Task: estimate the PBEsol result for VMo$_{3}$ (space group #225) (remark: doubtful: two programs disagree under PBEsol).
Answer: electron-phonon coupling constant λ 0.273